{"compound": "ScLiNa2Cl6", "space_group": "No. 146", "method": "DFT-r2SCAN", "conduction-band density-of-states effective mass [m₀]": 19, "conduction band effective density of states Nc at 300 K [per cm³]": 2e+21, "energy difference between the first and second conduction bands [eV]": 0.00, "effective hole mass [m₀]": 4.4, "m*_DOS,h [m₀]": 5.9, "effective density of states in the valence band at 300 K [per cm³]": 3.6e+20}
{"compound": "Ir2FeSr6O12", "space_group": "No. 12", "system": "evaluated at temperature T = 300 K", "method": "r2SCAN+U", "remark": "metallic, and in good metals electrons carry most of the heat; the lattice part leaves out scattering by electrons, so may be too high", "lattice thermal conductivity along the a axis [W/(m K)]": 2.4, "lattice thermal conductivity along [010] [W/(m K)]": 3.2, "κph ∥ c [W/(m K)]": 2.8}